Calculated properties

Task: estimate the DFT (r2SCAN) result for rhombohedral ZnInAsTe (space group R3m).
Answer: magnetic moment 0.00 μB per formula unit

Task: estimate the DFT (r2SCAN) result for tetragonal WV2O6 (space group P4_2/mnm) (remark: other calculations of this phase find no net moment).
Answer: magnetic moment 4.00 μB per formula unit

Task: estimate the optB88-vdW result for monoclinic MnFe4 (space group C2/m) (remark: another spin order may be lower).
Answer: magnetic moment 9.22 μB per formula unit

Q: What does r2SCANh give for rhombohedral Ba3Er4O9 (space group R32) (remark: 4f moments left out)?
A: The magnetic moment is 0.00 μB per formula unit.

Task: estimate the DFT (r2SCAN) result for BaAu8As (space group Immm).
Answer: magnetic moment 0.00 μB per formula unit

Task: estimate the hybrid DFT (HSE06) result for monoclinic LiIn2PSe2 (space group Cc).
Answer: magnetic moment 0.00 μB per formula unit

Q: What does DFT (r2SCAN) give for tetragonal Ba4ZnInNb2O12 (space group P4/mmm)?
A: The magnetic moment is 0.99 μB per formula unit.

Task: estimate the r2SCAN+D3(BJ) result for monoclinic Mo2VSe5Te (space group Cm) (remark: another spin order may be lower).
Answer: magnetic moment 0.94 μB per formula unit